Computed values

LaPt₂In₂B [No. 123]
functional: DFT (r2SCAN)
cell volume V (Z = 1): 118.3 Å³

Mg₄Rh₂SnGe [No. 187]
functional: DFT (r2SCAN)
unit cell volume (8 atoms): 146.4 Å³

ScGa2PO7 [Cm]
functional: DFT (LDA)
unit cell volume (Z = 2): 251.0 Å³
volume per atom: 11.41 Å³

ThIr₃Si₂ [No. 74]
functional: DFT (r2SCAN)
volume of the unit cell (Z = 4): 395.5 Å³

caesium hexafluorobromate (CsBrF₆) [No. 166]
functional: hybrid DFT (HSE06)
unit-cell volume (hexagonal axes): 465.6 Å³
number of formula units Z: 3

AgInSeS [No. 24]
functional: DFT (r2SCAN)
volume of the unit cell: 419.4 Å³
number of formula units Z: 4
volume per atom: 26.21 Å³

GaSCl [R3m]
functional: HSE06+D3
volume of the conventional unit cell (hexagonal axes): 215.3 Å³
number of formula units Z: 3

SnGeO₄ [No. 30]
functional: SevenNet-0 (machine-learned potential)
conventional cell volume: 131.5 Å³
number of formula units Z: 2

Co₂Ni₅Al₇ [No. 10]
functional: DFT (LDA)
cell volume (14 atoms): 158.2 Å³

Cd₂Zn₂Hg₂S₃Se₃ [No. 8]
functional: DFT-PBEsol
unit-cell volume (24 atoms): 592.6 Å³

Hf₄Nb₆InSn₄C₈ [No. 10]
functional: DFT (r2SCAN)
unit cell volume (23 atoms): 361.8 Å³

NbPtBe [No. 189]
functional: DFT (r2SCAN)
cell volume (9 atoms): 123.1 Å³

M'-type lutetium orthotantalate
functional: DFT-PBEsol
volume of the conventional unit cell (12 atoms): 141.6 Å³

Ac₂Zn₂O₅ [No. 62]
functional: r2SCAN+U
volume of the unit cell (36 atoms): 525.6 Å³

ZrPdSi₂ [No. 166]
functional: DFT (r2SCAN)
cell volume V (hexagonal axes): 194.6 Å³
number of formula units Z: 3
volume per atom: 16.22 Å³

lanthanum monosilicide (LaSi) [No. 63]
functional: DFT (r2SCAN)
unit cell volume: 412.8 Å³
number of formula units Z: 8

Fe₁₂Rh₁₆Ga₃ [No. 225]
functional: DFT (r2SCAN)
unit cell volume (124 atoms): 1694 Å³
volume per atom: 13.66 Å³

SnSi3 [P-3m1]
functional: DFT-PBE
unit cell volume: 191.6 Å³
number of atoms in the cell: 8

CaSbSe2I [C2/m]
functional: r2SCAN+rVV10
unit cell volume (20 atoms): 620.6 Å³

barium nickel tetrafluoride (BaNiF₄) [No. 36]
functional: PBE0
unit cell volume (Z = 4): 356.2 Å³
volume per atom: 14.84 Å³

Ba4Cl3FAt4 [I-42m]
functional: PET-MAD-S 1.6+D3(BJ) (machine-learned potential)
unit cell volume (Z = 2): 862.1 Å³
volume per atom: 35.92 Å³

MnCu7 [I4/mmm]
functional: DFT (r2SCAN)
volume of the conventional unit cell (Z = 2): 189.9 Å³

SnO [Pmn21]
functional: rev-vdW-DF2
cell volume (Z = 2): 76.18 Å³

Ba4Mg3Al5 [P63/mmc]
functional: r2SCAN+rVV10
volume of the unit cell (24 atoms): 688.6 Å³

Hf₁₇Ge₁₈ [No. 4]
functional: DFT-PBEsol
cell volume V (70 atoms): 1271 Å³

ZrPd₂ [No. 139]
functional: PET-OMAD-S (machine-learned potential)
volume of the conventional unit cell (Z = 2): 100.5 Å³

1T-molybdenum(IV) sulfide
functional: r2SCAN+rVV10
unit cell volume (3 atoms): 53.58 Å³

marcasite-type RuAs2 [Pnnm]
functional: vdW-DF2
unit cell volume: 114.5 Å³
number of formula units Z: 2

InGaS₃ [No. 36]
functional: r2SCAN+rVV10
unit cell volume (Z = 4): 445.8 Å³

MgCd2ZnS4 [P-42m]
functional: SCAN+rVV10
volume of the conventional unit cell: 181.8 Å³
number of formula units Z: 1

NiAs-type AuSn
functional: DFT (r2SCAN)
unit cell volume: 92.01 Å³
number of formula units Z: 2

beryllium telluride (BeTe) [No. 136]
functional: MS1
unit cell volume (Z = 4): 189.8 Å³